r2SCAN meta-GGA predicts that monoclinic V2NiPd8 (C2/m, No. 12) has a total magnetic moment of 2.41 μB per formula unit.
DFT (PBEsol) predicts that rhombohedral ScMo2B6 (R-3m, No. 166) has a total spin moment of 0.00 μB per formula unit.
DFT (PBEsol) predicts that cubic MoMnIrGe (F-43m, No. 216) (remark: doubtful) has a total spin moment per formula unit of 2.12 μB.
r2SCAN meta-GGA gives rhombohedral SrV3Mn4O12 (R-3, No. 148) (remark: another spin order may be lower) a total magnetic moment per formula unit of 21.0 μB.
r2SCAN+U predicts that rhombohedral Fe2Cr2O3F6 (R-3c, No. 167) has a total spin moment of 0.00 μB/formula unit.
r2SCAN+rVV10 gives rock-salt gallium mononitride (Fm-3m, No. 225) a magnetic moment per formula unit of 0.00 μB.
PBE+U gives tetragonal HfVO4 (I-4m2, No. 119) (remark: another spin order may be lower) a magnetic moment of 1.00 μB/formula unit.
r2SCAN meta-GGA gives nacaphite (Na2Ca(PO4)F) a net magnetic moment per formula unit of 0.00 μB.
r2SCAN meta-GGA gives cubic UHf3C4 (Pm-3m, No. 221) a total spin moment per formula unit of 1.13 μB.
r2SCAN meta-GGA gives cubic Mg5Pd6Ag4Si16 (F-43m, No. 216) a magnetic moment of 0.00 μB per formula unit.
r2SCAN meta-GGA predicts that ilmenite-type lithium metatantalate has a net moment of 0.00 μB per formula unit.
r2SCAN+rVV10 gives hexagonal Pd2SbTe (P-6m2, No. 187) a net magnetic moment of 0.00 μB per formula unit.
DFT-LDA gives cubic Li6MnCl8 (Fm-3m, No. 225) (remark: other calculations of this phase find no net moment) a total magnetic moment of 5.00 μB per formula unit.
r2SCAN meta-GGA predicts that orthorhombic TiPtBe (Pnma, No. 62) has a total magnetic moment of 0.00 μB/formula unit.
r2SCAN+D3(BJ) predicts that monoclinic PtV2SnS8 (P2/m, No. 10) (remark: another spin order may be lower) has a total spin moment per formula unit of 2.10 μB.
r2SCAN+rVV10 gives trigonal ZrSn2Se6 (P3m1, No. 156) a total magnetic moment of 0.00 μB per formula unit.